According to r2SCAN+rVV10, zinc-blende ZnTe(100)/tetragonal InGaAs2(001) [zincblende (100)], coincidence cell 4 has a minimum atom–atom separation across the interface of 2.41 Å.

According to r²SCAN, Sc2Pd4Zn3 (C2/m, No. 12) has a reflectivity for light of wavelength 450 nm of 46 %, a reflectivity for light of wavelength 550 nm of 50 %, a reflectivity for light of wavelength 633 nm of 60 % and a reflectivity for light of wavelength 650 nm of 62 %.

According to r²SCAN, half-Heusler ZrNiSn has a formation energy from the elements of -0.8 eV per atom.

At the MEAM (force field) level, TiV3 (Cmcm, No. 63) (remark: doubtful: it relaxed to a cell whose proportions differ from the given one's by over 8%) shows an average volume per atom of 15 Å³/atom.

According to r²SCAN, YMgAl (10-10) (P-62m, No. 189) (outermost layer Mg, subsurface Al) has a work function of 3.9 eV.

According to MACE-MPA-0 (machine-learned potential), Zn4BiTeSBr (I-4m2, No. 119) has a formation energy from the elements of -0.2 eV per atom.

According to Boltzmann equation in the hybrid HSE06, SrCrF4 (I4/mcm) (remark: without scattering by spins) has a HSE06 Boltzmann-transport lattice thermal conductivity anisotropy (highest/lowest direction) at 300 K of 1.13, a lattice contribution to the thermal conductivity at 300 K, minimized over direction (Boltzmann equation, HSE06 hybrid functional) of 3.46 W m⁻¹ K⁻¹ and a directionally averaged HSE06 κ_L at 300 K of 3.6 W m⁻¹ K⁻¹.

At the r²SCAN level, Pt2Zn3Sn2 (P63/mmc) shows a ratio of absorption cross-section to particle volume for a small sphere suspended in water at wavelengths of 400 to 700 nm of 17 μm²/μm³ and a ratio of absorption cross-section to particle volume for a small sphere suspended in water at wavelengths of 700 to 1350 nm of 5.9 μm²/μm³.